Computed values

We ran DFT-PBE on Ge7C (#38) and found that its conventional cell volume is 333.4 Å³, its number of atoms in the cell is 16 and its volume per atom is 20.84 Å³.

When B-type scandium oxide is calculated with DFT (r2SCAN), the conventional cell volume is 332.1 Å³ and the number of atoms in the cell is 30.

When Ag2Y3Lu (#123) is calculated with AM05, the conventional cell volume is 151.9 Å³ and the number of atoms in the cell is 6.

When Cu5Rh (#123) is calculated with PET-MAD-S 1.6 (machine-learned potential), the cell volume V (Z = 1) is 71.62 Å³.

When C7Ge4Si (#156) is calculated with GFN1-xTB (tight binding), the unit cell volume is 136.5 Å³ and the number of formula units Z is 1.

When Hg4CdS4Te (#160) is calculated with DFT-PBE, the conventional cell volume (hexagonal axes) is 859.7 Å³ and the number of atoms in the cell is 30.

We ran r2SCANh on Ca4AsCl5 (#65) and found that its unit cell volume is 554.4 Å³ and its number of formula units Z is 2.

When BaLuO2Cl (P4mm) is calculated with DFT-PBEsol, the volume of the unit cell is 108.5 Å³ and the number of formula units Z is 1.